DFT results

r2SCAN+rVV10 gives CuPt₃Ba₈ in R3̄m (remark: metallic, and in good metals electrons carry most of the heat) a K/G of 2.36, a v_l of 2.06 km s⁻¹, a v_t of 1.07 km s⁻¹, an average elastic wave velocity v_m of 1.20 km s⁻¹, a Debye temp. of 100 K and a κ_ph,min of 0.18 W/(m K).
DFT-r2SCAN gives Heusler FeCo₂Ge in Fm3̄m (remark: metallic, and in good metals electrons carry most of the heat) a K/G of 2.07, a v_l of 6.29 km s⁻¹, a v_t of 3.41 km s⁻¹, an average elastic wave velocity v_m of 3.80 km s⁻¹, a Debye temp. of 500 K and a κ_ph,min of 1.4 W/(m K).
r2SCAN+U gives Mn₃ZnF₈ in C222 a K/G of 2.87, a v_l of 4.48 km s⁻¹, a v_t of 2.18 km s⁻¹, an average elastic wave velocity v_m of 2.45 km s⁻¹, a Debye temp. of 299 K and a κ_ph,min of 0.83 W/(m K).
DFT-r2SCAN predicts that V₂EuK₃O₈ in P2₁/m has a K/G of 2.01, a v_l of 4.54 km s⁻¹, a v_t of 2.49 km s⁻¹, an average elastic wave velocity v_m of 2.77 km s⁻¹, a Debye temp. of 330 K and a κ_ph,min of 0.85 W/(m K).
DFT-r2SCAN gives CaPdP₂O₈ in P3̄ a K/G of 1.77, a v_l of 5.59 km s⁻¹, a v_t of 3.17 km s⁻¹, an average elastic wave velocity v_m of 3.53 km s⁻¹, a Debye temp. of 466 K and a κ_ph,min of 1.3 W/(m K).
DFT-r2SCAN gives La2Mg4PdAg in Amm2 (remark: metallic, and in good metals electrons carry most of the heat) a K/G of 2.09, a v_l of 4.12 km s⁻¹, a v_t of 2.23 km s⁻¹, an average elastic wave velocity v_m of 2.49 km s⁻¹, a Debye temp. of 255 K and a κ_ph,min of 0.56 W/(m K).
DFT-r2SCAN gives Au₂NbTi₃C₂ in P3m1 (remark: metallic, and in good metals electrons carry most of the heat) a K/G of 2.64, a v_l of 5.28 km s⁻¹, a v_t of 2.65 km s⁻¹, an average elastic wave velocity v_m of 2.97 km s⁻¹, a Debye temp. of 366 K and a κ_ph,min of 1.0 W/(m K).
DFT-r2SCAN predicts that CuPt₂Mg in P4/mmm (remark: metallic, and in good metals electrons carry most of the heat) has a K/G of 2.46, a v_l of 4.39 km s⁻¹, a v_t of 2.25 km s⁻¹, an average elastic wave velocity v_m of 2.52 km s⁻¹, a Debye temp. of 309 K and a κ_ph,min of 0.84 W/(m K).
r2SCAN+rVV10 predicts that NbMoS4 in P-6m2 (remark: metallic, and in good metals electrons carry most of the heat) has a K/G of 1.63, a v_l of 4.61 km s⁻¹, a v_t of 2.68 km s⁻¹, an average elastic wave velocity v_m of 2.97 km s⁻¹, a Debye temp. of 333 K and a κ_ph,min of 0.79 W/(m K).
DFT-r2SCAN gives CaPtZn in Pnma (remark: metallic, and in good metals electrons carry most of the heat) a K/G of 2.81, a v_l of 3.89 km s⁻¹, a v_t of 1.91 km s⁻¹, an average elastic wave velocity v_m of 2.15 km s⁻¹, a Debye temp. of 237 K and a κ_ph,min of 0.59 W/(m K).
DFT-r2SCAN gives BiAg₃Y₂Se₆ in C2/m a K/G of 3.43, a v_l of 3.55 km s⁻¹, a v_t of 1.63 km s⁻¹, an average elastic wave velocity v_m of 1.83 km s⁻¹, a Debye temp. of 188 K and a κ_ph,min of 0.45 W/(m K).
DFT-r2SCAN predicts that Ga₂AgRhLa in P4/nmm (remark: metallic, and in good metals electrons carry most of the heat) has a K/G of 2.93, a v_l of 4.14 km s⁻¹, a v_t of 2.01 km s⁻¹, an average elastic wave velocity v_m of 2.26 km s⁻¹, a Debye temp. of 247 K and a κ_ph,min of 0.62 W/(m K).
r2SCAN+rVV10 gives Sr2GaSnAs in P21/m a K/G of 1.66, a v_l of 3.67 km s⁻¹, a v_t of 2.12 km s⁻¹, an average elastic wave velocity v_m of 2.36 km s⁻¹, a Debye temp. of 223 K and a κ_ph,min of 0.44 W/(m K).
DFT-r2SCAN gives WMnN₂ in Pbcm a K/G of 2.04, a v_l of 6.35 km s⁻¹, a v_t of 3.46 km s⁻¹, an average elastic wave velocity v_m of 3.86 km s⁻¹, a Debye temp. of 530 K and a κ_ph,min of 1.6 W/(m K).
r2SCAN+rVV10 gives C₁₁H₁₂FIN₄O₃ in P1 a K/G of 1.87, a v_l of 3.46 km s⁻¹, a v_t of 1.93 km s⁻¹, an average elastic wave velocity v_m of 2.15 km s⁻¹, a Debye temp. of 300 K and a κ_ph,min of 0.89 W/(m K).
DFT-r2SCAN predicts that Ba3BP3O12 in Ibca has a K/G of 2.30, a v_l of 5.01 km s⁻¹, a v_t of 2.63 km s⁻¹, an average elastic wave velocity v_m of 2.94 km s⁻¹, a Debye temp. of 355 K and a κ_ph,min of 0.94 W/(m K).